DFT results

When trigonal Ti₈Au₂C₃N₃ (P3̄m1, trigonal) is calculated with r2SCAN, the bulk modulus is 217 GPa. When hexagonal ThCoGa (P6̄2m, hexagonal) is calculated with PBEsol + SOC, the a-axis plasma energy is 2.5 eV and the ωp (E ∥ c) is 3.7 eV.